orthorhombic KGe₃As₃ (space group Pnma), temperature: 300 K by r2SCAN+rVV10 → κL ∥ a (within one 100 nm grain) 0.91 W/(m K), κL along b in a single 100 nm grain 4.2 W/(m K), κL along c in a single 100 nm grain 0.33 W/(m K)
SrO(110)/Pt(111) interface by r2SCAN+rVV10 (remark: this method failed a lab check: a work of adhesion's change between two substrates) → ideal work of separation 1.58 J m⁻², adhesion work (no more than twice the surface energy of the metal) 1.58 J m⁻², wetting angle 104 °
fresnoite (TiBa₂Si₂O₈), Ba 3d core level, reference: barium, in space group 229 by r2SCAN → VBM-referenced binding energy (BE) 778.03 eV, core-electron binding energy shift (ΔCEBE) -2.47 eV, initial-state contribution to the core-level shift -4.77 eV, final-state relaxation component of ΔBE 2.30 eV
orthorhombic MgNa₂Br₄ (space group Cmmm) by r2SCAN with spin–orbit coupling → spin-orbit-induced spin splitting in the valence band 0.00 meV, spin-splitting parameter α of the valence band 0.00 eV Å, CB spin splitting 0.00 meV, spin-splitting coefficient α for conduction electrons 0.00 eV Å
monoclinic Cu₁₀La₁₂O₃₁ (space group C2) by r2SCAN → formation energy from the elements -2.37 eV per atom
orthorhombic Hf₂CaSrO₆ (space group Pmn2₁) by r2SCAN+rVV10 → shear modulus 98 GPa, Young's modulus E 247 GPa
tetragonal VTaO₄ (space group I4₁md) by r2SCAN+U → shear modulus 105 GPa, Young's modulus E 274 GPa
a-HfO₂-TiO₂ (molar ratio 76:24) by r2SCAN+rVV10 (remark: a learned potential made the glass; this method failed its lab check; its conductivities tend to be low) → Allen–Feldman (AF) thermal conductivity at T = 300 K 0.855 W/(m K), heat diffusivity at 300 K 0.332 mm²/s
orthorhombic Ni₄Ba₃As₄ (space group Pmmm) by r2SCAN → formation energy from the elements -0.66 eV per atom
orthorhombic TiSSe (space group I2₁2₁2₁), ε_[010] = -1%, uniaxial by PBEsol → d_max from Ti to its first coordination shell 2.386 Å, mean ε_trans 0.163 %
orthorhombic Ga₄AgIrSc₂ (space group Amm2) by r2SCAN → average Bader volume of Sc 11.7 Å3, average Bader volume of Ir 24.5 Å3, average Bader volume of Ag 20.9 Å3, average Bader volume of Ga 16.9 Å3
tetragonal SnPb₃Te₄(111) slab (space group P4/mmm), outermost layer PbTe, subsurface PbTe and SnTe and, on the other side, outermost layer PbTe, subsurface SnTe by r2SCAN+rVV10 → averaged surface energy E_surf 0.38 J m⁻², mean tensile surface stress averaged over in-plane directions 0.0 N/m